Calculated properties

Li$_{2}$CPN (Fmm2) by PET-OMat-S (machine-learned potential) -> volume of the unit cell (Z = 4) 372.8 Å³
LuSbN$_{2}$F$_{2}$ (P$\bar{4}$m2) by PET-MAD-S 1.6 (machine-learned potential) -> volume of the unit cell (Z = 1) 76.34 Å³
titanium tantalum niobium carbide TiTaNbC$_{3}$ (I4mm) by MACE-MPA-0 (machine-learned potential) -> volume of the unit cell 131.2 Å³, number of atoms in the cell 12
BaInAsS (Cmc2$_{1}$) by r2SCAN -> volume of the unit cell 479.4 Å³, number of atoms in the cell 16
platinum phosphide Pt$_{2}$P (Cmc2$_{1}$) by r2SCAN -> volume of the unit cell 369.1 Å³, number of atoms in the cell 24
rubidium cesium fluoride RbCs$_{4}$F$_{5}$ (C2/m) by PBEsol -> volume of the unit cell 510.4 Å³, number of formula units Z 2, volume per atom 25.52 Å³
magnesium cadmium zinc telluride Mg$_{2}$CdZnTe$_{4}$ (P$\bar{4}$m2) by PBEsol -> volume of the unit cell 257.6 Å³, number of atoms in the cell 8
lanthanum titanium gold oxide La$_{2}$TiAu$_{4}$O$_{2}$ (I4/mmm) by r²SCAN+rVV10 -> volume of the unit cell 319.0 Å³, number of formula units Z 2
intermetallic ZrAg$_{5}$ (Cmmm) by HSE06 -> volume of the unit cell (Z = 2) 222.3 Å³
HgSnGaF6 (P3) by rev-vdW-DF2 -> volume of the unit cell (9 atoms) 131.5 Å³
intermetallic ZrPdNiAl (P$\bar{6}$m2) by PET-OMat-S (machine-learned potential) -> volume of the unit cell (Z = 2) 128.5 Å³
YNbO$_{4}$ (yttrium niobate) (P$\bar{4}$m2) by PBEsol -> volume of the unit cell 67.56 Å³, number of atoms in the cell 6
NiBi2 (C2/m) by PBEsol -> volume of the unit cell 276.7 Å³, number of formula units Z 4
Mg3PtPd2Ga3 (P-62m) by PBEsol -> volume of the unit cell 149.8 Å³, number of atoms in the cell 9
indium aluminum nitride In$_{2}$AlN$_{3}$ (P$\bar{3}$m1) by PBEsol -> volume of the unit cell 66.84 Å³, number of formula units Z 1, volume per atom 11.14 Å³
barium calcium strontium fluoride BaCa$_{2}$Sr$_{3}$F$_{6}$ (C2/m) by PBEsol -> volume of the unit cell 566.0 Å³, number of atoms in the cell 24, volume per atom 23.58 Å³
brucite (magnesium hydroxide) by r²SCAN+rVV10 -> volume of the unit cell 39.20 Å³, number of atoms in the cell 5
Cd$_{3}$C$_{2}$Se$_{2}$I$_{4}$ (Pm) by HSE06 -> volume of the unit cell (Z = 1) 470.7 Å³
erbium bismuth selenide Er$_{2}$BiSe (R$\bar{3}$m) by r2SCAN (remark: doubtful: the cells may be in different spin or electronic states, so their differences needn't come from the stated change) -> volume of the unit cell (hexagonal axes, 12 atoms) 337.5 Å³
CsAsF$_{6}$ (cesium hexafluoroarsenate) (R$\bar{3}$) by LDA -> volume of the unit cell (hexagonal axes) 362.9 Å³, number of formula units Z 3
intermetallic AcPd (Pm$\bar{3}$m) by r2SCAN -> volume of the unit cell (Z = 1) 54.76 Å³
AlB2-type yttrium diboride by r2SCAN -> volume of the unit cell 36.43 Å³, number of formula units Z 1
C$_{6}$H$_{5}$O$_{4}$N$_{3}$ (P$\bar{1}$) by r²SCAN+rVV10 -> volume of the unit cell 695.5 Å³, number of atoms in the cell 72, volume per atom 9.660 Å³
NbV2C2 (R-3m) by PBEsol -> volume of the unit cell (hexagonal axes, Z = 3) 163.6 Å³